{"compound": "Zn5HgSTe5", "space_group": "#8", "method": "Stillinger-Weber (force field)", "volume of the conventional unit cell (Z = 2) [Å³]": 661.8, "volume per atom [Å³]": 27.57}
{"compound": "SrPt2PbGe", "space_group": "#129", "method": "r2SCAN+SOC", "volume of the conventional unit cell [Å³]": 220.6, "number of formula units Z": 2}
{"compound": "ordered AlP0.5Sb0.5", "space_group": "#156", "method": "DFT (PBEsol)", "volume of the conventional unit cell [Å³]": 98.12, "number of atoms in the cell": 4}
{"compound": "Sr2CaZn2P4", "space_group": "#12", "method": "HSE06 hybrid DFT", "unit cell volume (18 atoms) [Å³]": 397.4, "volume per atom [Å³]": 22.08}
{"compound": "Ti2TaCo", "space_group": "I4/mmm", "method": "PET-OMat-S (machine-learned potential)", "cell volume V (Z = 4) [Å³]": 246.4, "volume per atom [Å³]": 15.40}
{"compound": "MoSiC2", "space_group": "#156", "method": "r2SCAN meta-GGA", "cell volume V [Å³]": 92.45, "number of atoms in the cell": 8}
{"compound": "Ti11N20", "space_group": "#123", "method": "r2SCAN meta-GGA", "volume of the unit cell [Å³]": 332.0, "number of formula units Z": 1, "volume per atom [Å³]": 10.71}
{"compound": "tungsten", "space_group": "#229", "method": "DFT (PBE)", "unit cell volume [Å³]": 32.25, "number of atoms in the cell": 2}